Simulation summary

1. ordered Hf0.25Ti0.75N (C2/m): DFT (PBE) unit-cell volume 162.9 Å³, number of atoms in the cell 16, volume per atom 10.18 Å³
2. GaSi2As (P3m1): r2SCAN meta-GGA unit-cell volume 257.0 Å³, number of formula units Z 3, volume per atom 21.42 Å³
3. IrSi (P213): r2SCAN meta-GGA unit-cell volume 106.0 Å³, number of formula units Z 4
4. KTaS3 (Pm-3m): r2SCAN+rVV10 unit-cell volume 112.6 Å³, number of atoms in the cell 5
5. Ag2PaBr8 (C2/m): r2SCAN+rVV10 unit-cell volume 724.2 Å³, number of formula units Z 2, volume per atom 32.92 Å³
6. Pb2HfTiO6 (Amm2): DFT (PBEsol) unit-cell volume 266.8 Å³, number of atoms in the cell 20
7. BeCd3TeS3 (R3m): GAM unit-cell volume (hexagonal axes) 621.8 Å³, number of atoms in the cell 24
8. In3Ga4N4As3 (R3m): SevenNet-l3i5 (machine-learned potential) unit-cell volume (hexagonal axes, Z = 3) 766.2 Å³